Sc2AuZn in Pmmn, #59 by r2SCAN → absorption of a small sphere in water (400 to 700 nm) 18 μm²/μm³, absorption of a small sphere in water (700 to 1350 nm) 8.4 μm²/μm³
Li2Ti2RhIrGa2 in P-4m2, #115 by r2SCAN → absorption of a small sphere in water (400 to 700 nm) 12 μm²/μm³, absorption of a small sphere in water (700 to 1350 nm) 3.1 μm²/μm³
CaPd3Al in Cm, #8 by r2SCAN → absorption of a small sphere in water (400 to 700 nm) 22 μm²/μm³, absorption of a small sphere in water (700 to 1350 nm) 5.5 μm²/μm³
PdAs4 in P2_1/c, #14 by r2SCAN → absorption of a small sphere in water (400 to 700 nm) 12 μm²/μm³, absorption of a small sphere in water (700 to 1350 nm) 7.2 μm²/μm³
Ca4IrCu in C2/c by r2SCAN → absorption of a small sphere in water (400 to 700 nm) 34 μm²/μm³, absorption of a small sphere in water (700 to 1350 nm) 6.6 μm²/μm³
Sr2Au6GaSi in R-3m, #166 by r2SCAN → absorption of a small sphere in water (400 to 700 nm) 25 μm²/μm³, absorption of a small sphere in water (700 to 1350 nm) 5.4 μm²/μm³
VNi2Ir8 in C2/m, #12 by r2SCAN → absorption of a small sphere in water (400 to 700 nm) 7.5 μm²/μm³, absorption of a small sphere in water (700 to 1350 nm) 1.9 μm²/μm³
CoN in F-43m by r2SCAN → absorption of a small sphere in water (400 to 700 nm) 14 μm²/μm³, absorption of a small sphere in water (700 to 1350 nm) 3.2 μm²/μm³
PdPtGa4 in P4/mmm, #123 by r2SCAN → absorption of a small sphere in water (400 to 700 nm) 26 μm²/μm³, absorption of a small sphere in water (700 to 1350 nm) 1.7 μm²/μm³
Mg2Pd2Au3 in C2/m, #12 by r2SCAN → absorption of a small sphere in water (400 to 700 nm) 25 μm²/μm³, absorption of a small sphere in water (700 to 1350 nm) 4.8 μm²/μm³
Ir3ZnGa2 in P4/mmm, #123 by r2SCAN → absorption of a small sphere in water (400 to 700 nm) 16 μm²/μm³, absorption of a small sphere in water (700 to 1350 nm) 8.1 μm²/μm³
Ti2WAu in P4/mmm, #123 by r2SCAN → absorption of a small sphere in water (400 to 700 nm) 12 μm²/μm³, absorption of a small sphere in water (700 to 1350 nm) 4.9 μm²/μm³